Compound, Space group, Theory, Result
Zr2Nb2AlGa, Cmcm, HSE12s, unit cell volume 457.5 Å³; number of formula units Z 4; volume per atom 19.06 Å³
Ti3Rh5Pd, P63/mcm, r2SCAN, unit cell volume (18 atoms) 259.2 Å³
VNb₂GeSi₅, I4mm, PBE, unit cell volume 261.3 Å³; number of atoms in the cell 18
Y₂Ti₂GeSi, P4mm, SCAN, unit cell volume 123.9 Å³; number of atoms in the cell 6